formula & symmetry & case & theory & remark & result \\
\hline
Zn2HgAsI3 & Pm & - & PET-OMAD-S (machine-learned potential) & - & polycrystalline shear modulus in the Voigt-Reuss-Hill approximation 8.69 GPa; polycrystalline Young's modulus (Hill) 22.49 GPa; maximum zone-centre phonon frequency ω_max of the modelled cell 255.7 cm^-1; Poisson's ratio (Voigt–Reuss–Hill average) 0.294; vL (polycrystal) 2.308 km/s; isotropic aggregate VS 1.247 km/s \\
YBrClI & P-1, No. 2 & -1% uniaxial strain along [010] & r²SCAN+D3(BJ) & - & first-shell Cl bond distance (max.) 3.466 Å; mean lateral strain ε_lat 0.568 % \\
BaZnGa intermetallic & Pnma, No. 62 & - & r²SCAN+D4+SOC & - & density of states within about 0.4 eV of the Fermi energy 0.632 states/eV per atom \\
Y2MnGa8 intermetallic & P4/mmm, No. 123 & - & DFT-r2SCAN & - & worst-axis resistivity scaling figure of merit ρ0 × λ 24.7 ×10⁻¹⁶ Ω m² \\
amorphous SnZnSiInOx (Sn:Zn:Si:In = 44:30:14:12) & - & - & r²SCAN+rVV10 & a learned potential made the glass & mean Born effective charge of indium 3.34 e; mean Born effective charge of oxygen -1.99 e; mean Born effective charge of silicon 3.29 e; mean Born effective charge of tin 3.98 e; mean Born effective charge of zinc 2.18 e \\
Rb6CuSi2O8 & P-1 & - & DFT-r2SCAN & - & net spin moment 0.00 Bohr magnetons per atom \\
rubidium barium plutonium oxide (Rb2BaPu2O7) & I4/mmm, No. 139 & - & DFT-r2SCAN & - & energy above the ground-state hull 0.0 meV atom⁻¹; cohesive energy 5.33 eV atom⁻¹; density ρ 7.06 g/cm^3; formation energy E_f calculated with spin–orbit coupling (SOC) -2.879 eV atom⁻¹ \\
PdAg2F & P-6m2 & - & DFT-r2SCAN & - & shear elastic modulus 28.8 GPa; Young's modulus E 79.9 GPa; Poisson's ratio ν 0.39; density ρ 9.65 g/cm^3; bulk modulus 116 GPa; universal anisotropy index (5G_V/GR + KV/KR − 6) 1.3 \\
trisodium borate & P21/c, No. 14 & - & DFT-r2SCAN & - & effective mass of electrons 0.52 mₑ \\
Ta on InAlAs2(001) & - & - & r²SCAN with HSE06 band edges & this method failed a lab check: a barrier's change between two contacts on one III–V crystal; this method failed a lab check: a barrier's change between two nitrides or other such compounds on Si or Ge & Ec − EF at the interface 0.512 eV; EF − Ev at the interface 0.848 eV \\
Cd3Zn2S4Se & R3m, No. 160 & -1.5% uniaxial strain along [11-20] & PBE0+SOC & - & cell volume per atom 23.6 A^3/atom \\
barium niobium vanadium sulfide (Ba2NbVS6) & C2/m, No. 12 & - & DFT-r2SCAN & - & average spin moment ms per V site including the moments it induces 1.68 Bohr magnetons \\
TaNbMn2 intermetallic & P4/mmm, No. 123 & - & DFT-r2SCAN & - & magnitude of CQ(Nb) 1.40 MHz; highest-frequency Nb NQR line 0.234 MHz; EFG Vzz (Mn) 0.03 ×10²¹ V/m² \\
BaSr2Zn2Ga2 intermetallic & R-3m, No. 166 & - & r²SCAN+rVV10 & - & imaginary part of the dielectric constant due to interband transitions at 0.5 eV 37; imaginary part of the dielectric constant due to interband transitions at 0.75 eV 32; imaginary part of the dielectric constant due to interband transitions at 1 eV 31; imaginary part of the dielectric constant due to interband transitions at 1.25 eV 30; imaginary part of the dielectric constant due to interband transitions at 1.5 eV 20; imaginary part of the dielectric constant due to interband transitions at 2 eV 8.1 \\
2H-ScCuO2 & P63/mmc, No. 194 & Hg-on-Cu substitution, 1 in 8 & DFT-PBEsol & - & M_tot per cell 0.942 Bohr magnetons; maximum atom-resolved spin moment 0.120 Bohr magnetons \\
Cu3AsSe4 & I-42m, No. 121 & +0.8% uniaxial strain along [001] & DFT-PBEsol & - & cell volume per atom 21.0 A^3/atom \\
RaSeF6 & R-3m, No. 166 & - & DFT-HSE06 & - & computed minimum vertical gap between the valence and conduction bands 5.63 eV; computed band gap with SOC 5.48 eV; computed minimum direct band gap with spin-orbit coupling 5.51 eV \\
lead bismuth telluride (PbBi4Te7) & P-3m1, No. 164 & - & HSE06 + SOC & - & σ/τ (undoped, 300 K) 0.29 ×10¹⁸ per Ω m s; σ/τ (undoped, 600 K) 2.0 ×10¹⁸ per Ω m s; σ/τ (undoped, 900 K) 4.3 ×10¹⁸ per Ω m s \\
Tm (0001)/hexagonal GaN (0001)A, coincidence cell 3 & - & - & r²SCAN+rVV10 & this method failed a lab check: work of separation & W_sep 4.03 J m⁻² \\
Nd3CuSiS7 & P63, No. 173 & (10-11) slab & DFT-r2SCAN & may be polar & surface energy per unit area 0.84 J m⁻² \\
erbium sulfide (ErS2) & P4/nmm, No. 129 & p-type transport & r²SCAN + SOC & The undoped crystal's own electrons and holes change the coefficient by 10 μV/K or more up to 10²⁰ per cm³ at 300 K, up to 10²¹ at 600 K and up to 10²¹ at 900 K, and the second set's often at heavier doping and lower temperature too. Those values hang on the overlap, and on giving electrons and holes the same relaxation time. r2SCAN can close a real gap & peak relaxation-time-normalized power factor at 300 K 0.042 ×10¹⁰ W/(m K² s); peak relaxation-time-normalized power factor at 600 K 0.060 ×10¹⁰ W/(m K² s); peak relaxation-time-normalized power factor at 900 K 0.10 ×10¹⁰ W/(m K² s) \\
beryllium copper aluminum sulfide (Be2CuAlS4) & I-42m, No. 121 & - & PET-MAD-S 1.6 (machine-learned potential) & - & softest optical mode frequency at q = 0 (negative if unstable) 118.5 cm^-1 \\
Ba2NbO4 & I4/mmm & - & SevenNet-0 (machine-learned potential) & - & polycrystalline shear modulus in the Voigt-Reuss-Hill approximation 39.72 GPa; polycrystalline Young's modulus (Hill) 102.8 GPa; stiffness matrix element C11 146.3 GPa; stiffness matrix element C12 30.02 GPa; stiffness matrix element C13 61.37 GPa; stiffness matrix element C33 155.0 GPa \\
N-ended Ta2N (0001) (ε-Fe2N type) covered by W (110) & - & - & r²SCAN+rVV10 & - & W_sep 4.11 J m⁻²; work of adhesion (limited to the metal's work of cohesion) 4.11 J m⁻²; contact angle 87 degrees; interlayer distance at the interface 1.36 Å \\